We ran DFT (r2SCAN) on CuGaCl4 (P-42c) and found that its shear modulus is 7 GPa and its Young's modulus is 19 GPa. We ran DFT (r2SCAN) on AgSbTeO6 (P-31c) and found that its shear modulus is 28.4 GPa, its Young's modulus is 76.6 GPa, its Poisson's ratio σ is 0.35, its volumetric mass density is 6.06 g/cm³, its incompressibility K is 61.7 GPa and its universal elastic anisotropy index is 4.8. We ran DFT (r2SCAN) on trigonal Ba6Rh2Pd (P-31m) and found that its shear modulus is 8.6 GPa, its Young's modulus is 22.8 GPa, its Poisson's ratio σ is 0.32, its volumetric mass density is 5.01 g/cm³, its incompressibility K is 21.1 GPa and its universal elastic anisotropy index is 0.06. We ran DFT (r2SCAN) on monoclinic La4RuAg2 (C2/m) and found that its shear modulus is 10.5 GPa, its Young's modulus is 28.8 GPa, its Poisson's ratio σ is 0.36, its volumetric mass density is 6.91 g/cm³, its incompressibility K is 24.8 GPa and its universal elastic anisotropy index is 5.2. We ran DFT (r2SCAN) on hexagonal Si2O3F2 (P6mm) and found that its shear modulus is 20 GPa and its Young's modulus is 52 GPa. We ran DFT (r2SCAN) on Ag2ZnIn2S5 (C2221) and found that its shear modulus is 18 GPa and its Young's modulus is 49 GPa. When CaIrGaSn (Cmc21) is calculated with DFT (r2SCAN), the shear modulus is 40.1 GPa, the Young's modulus is 103 GPa, the Poisson's ratio σ is 0.28, the volumetric mass density is 8.46 g/cm³, the incompressibility K is 74.0 GPa and the universal elastic anisotropy index is 1.0. We ran DFT (r2SCAN) on La3VN5 (I4/mcm) and found that its shear modulus is 58.4 GPa, its Young's modulus is 153 GPa, its Poisson's ratio σ is 0.31, its volumetric mass density is 6.60 g/cm³, its incompressibility K is 130 GPa and its universal elastic anisotropy index is 0.39.